{"formula": "glassy 66.3SnO2·14.1Ga2O3·8.6In2O3·11ZnO", "xc": "r²SCAN+rVV10", "remark": "a learned potential made the glass", "vibrational entropy S_vib at 300 K [k_B per atom]": 2.42, "zero-point energy [meV atom⁻¹]": 67.5}
{"formula": "glassy 86.4SiO2·13.6La2O3", "xc": "r²SCAN+rVV10", "remark": "a learned potential made the glass", "vibrational entropy S_vib at 300 K [k_B per atom]": 2.03, "zero-point energy [meV atom⁻¹]": 93.3}
{"formula": "glassy Si0.58Mg0.42O1.035N0.364", "xc": "r²SCAN+rVV10", "remark": "a learned potential made the glass", "vibrational entropy S_vib at 300 K [k_B per atom]": 1.66, "zero-point energy [meV atom⁻¹]": 95.0}
{"formula": "glassy Ag19Ge20Te61", "xc": "r²SCAN+rVV10", "remark": "a learned potential made the glass", "vibrational entropy S_vib at 300 K [k_B per atom]": 5.85, "zero-point energy [meV atom⁻¹]": 18.5}
{"formula": "glassy Ge43Si20Se37", "xc": "r²SCAN+rVV10", "remark": "a learned potential made the glass", "vibrational entropy S_vib at 300 K [k_B per atom]": 4.14, "zero-point energy [meV atom⁻¹]": 35.3}
{"formula": "glassy 33.3Ta2O5·66.7TiO2", "xc": "r²SCAN+rVV10", "remark": "a learned potential made the glass", "vibrational entropy S_vib at 300 K [k_B per atom]": 2.25, "zero-point energy [meV atom⁻¹]": 73.4}
{"formula": "glassy Ge40Te27S33", "xc": "r²SCAN+rVV10", "remark": "a learned potential made the glass", "vibrational entropy S_vib at 300 K [k_B per atom]": 4.56, "zero-point energy [meV atom⁻¹]": 31.3}
{"formula": "glassy 69HfO2·17Al2O3·14ZrO2", "xc": "r²SCAN+rVV10", "remark": "a learned potential made the glass", "vibrational entropy S_vib at 300 K [k_B per atom]": 2.20, "zero-point energy [meV atom⁻¹]": 73.6}
{"formula": "glassy 40.8Ta2O5·26.8SiO2·22.5TiO2·9.9HfO2", "xc": "r²SCAN+rVV10", "remark": "a learned potential made the glass", "vibrational entropy S_vib at 300 K [k_B per atom]": 2.27, "zero-point energy [meV atom⁻¹]": 77.7}
{"formula": "glassy Sb31Te34Se35", "xc": "r²SCAN+rVV10", "remark": "a learned potential made the glass", "vibrational entropy S_vib at 300 K [k_B per atom]": 5.76, "zero-point energy [meV atom⁻¹]": 19.3}
{"formula": "glassy Si36As28Se36", "xc": "r²SCAN+rVV10", "remark": "a learned potential made the glass", "vibrational entropy S_vib at 300 K [k_B per atom]": 3.87, "zero-point energy [meV atom⁻¹]": 40.5}
{"formula": "glassy Si0.65B0.29Y0.06O0.951N0.583", "xc": "r²SCAN+rVV10", "remark": "a learned potential made the glass", "vibrational entropy S_vib at 300 K [k_B per atom]": 1.46, "zero-point energy [meV atom⁻¹]": 113}